First-principles data

monoclinic barium monoferrite (C2, #5)
functional: r2SCAN+rVV10
magnetization M: 0.0 μB per atom

trigonal Li₃LaAs₂ (lithium lanthanum arsenide) (P3̄m1, #164)
functional: r2SCAN
magnetization M: 0.0 μB per atom

tetragonal potassium magnesium chloride (P4/mbm, #127)
functional: r2SCAN
magnetization M: 0.0 μB per atom

orthorhombic W-Os compound WOs (Pnma, #62)
functional: r2SCAN
magnetization M: 0.0 μB per atom

trigonal Ba₂YbF₆ (barium ytterbium fluoride) (P3̄m1, #164)
functional: PBE
magnetization M: 0.0 μB per atom

rhombohedral Ra-Cu-Cd compound Ra₂CuCd (R3m, #160)
functional: r2SCAN
magnetization M: 0.0 μB per atom

Sr5(AsO4)3Cl (P63/m)
functional: r2SCAN
magnetization M: 0.0 μB per atom

triclinic K₄PbO₄ (potassium lead oxide) (P1̄, #2)
functional: r2SCAN
magnetization M: 0.0 μB per atom

orthorhombic Ti₅NbCuGe (titanium niobium copper germanide) (Pmm2, #25)
functional: r2SCAN
magnetization M: 0.0 μB per atom

orthorhombic GdTl₈Ge (gadolinium thallium germanide) (Cmcm, #63)
functional: r2SCAN
remark: the magnetic order is undecided
magnetization M: 0.7 μB per atom

orthorhombic LuInGa₂O₆ (lutetium indium gallium oxide) (Ibca, #73)
functional: r2SCAN
magnetization M: 0.0 μB per atom

orthorhombic Li-Zn compound LiZn₅ (Cmmm, #65)
functional: r2SCAN
magnetization M: 0.0 μB per atom

orthorhombic Y₂MgSeS₃ (Cmcm, #63)
functional: r2SCAN
magnetization M: 0.0 μB per atom

trigonal Ba₃SrNb₂O₉ (barium strontium niobium oxide) (P3̄m1, #164)
functional: r2SCAN+rVV10
magnetization M: 0.0 μB per atom

K4S3Cl2 (Pnma)
functional: r2SCAN+rVV10
magnetization M: 0.0 μB per atom

monoclinic antimony trifluoride (C2/c, #15)
functional: r2SCAN+rVV10
magnetization M: 0.0 μB per atom